According to PET-MAD, by classical dynamics, Sn₂OIF (Cccm) (temperature: 400) has a mean linear thermal expansion from 300 K to 400 K in dynamics under a universal potential of 41.1 10⁻⁶/K.